{"formula": "NaSrSb", "sg": "#194", "case": "-0.5% [1-100] uniaxial strain", "xc": "TPSSh", "atomic volume [Å3/atom]": 32.1}
{"formula": "Ba2GeP2", "sg": "#14", "xc": "strained cells' levels (r²SCAN, without spin-orbit coupling)", "deformation potential constant E1 for electrons [eV]": 2.5}
{"formula": "K2MnU3O12", "sg": "#166", "xc": "r²SCAN+U", "E_above_hull [meV atom⁻¹]": 81, "theoretical density [g/cm3]": 5.60}
{"formula": "rhombohedral B(01-12) on top of InSe(0001) [P-6m2]", "xc": "r²SCAN+rVV10", "work of separation per unit area [J m⁻²]": 2.16, "d_min (film–substrate) [Å]": 2.03, "interface dipole [eV]": 0.11}
{"formula": "Cd3SbBr3", "sg": "#221", "case": "(111) biaxial strain, ε = -3.6%", "xc": "HSE12s", "calculated bandgap energy [eV]": 0.00}
{"formula": "LaOCl on SnSe2", "xc": "r²SCAN+rVV10 with HSE06 band edges", "remark": "this method failed a lab check: barrier for holes", "valence band offset Ev(SnSe2) − Ev(LaOCl) [eV]": 1.57}
{"formula": "GdPd2Si2", "sg": "#139", "case": "-3% [001] uniaxial strain", "xc": "GGA-PBEsol", "magnetic moment [μB/atom]": 1.41}
{"formula": "CdSbI", "sg": "#11", "xc": "r²SCAN+rVV10", "B0 [GPa]": 14}
{"formula": "Hf4C2AsTe", "sg": "#187", "xc": "HSEsol", "density of states N(E) averaged over approximately EF ± 0.2 eV [states/eV per atom]": 0.231}
{"formula": "VNiIr6", "sg": "#69", "xc": "r²SCAN", "average Bader volume of V [Å^3]": 8.6, "average Bader volume of Ni [Å^3]": 10.0, "average Bader volume of Ir [Å^3]": 15.1}
{"formula": "Co3Si4", "sg": "#62", "xc": "r²SCAN", "average Bader volume of Co [Å^3]": 12.4, "average Bader volume of Si [Å^3]": 11.5}
{"formula": "Rb2PbUO6", "sg": "#225", "xc": "r²SCAN", "calculated bandgap energy [eV]": 2.06}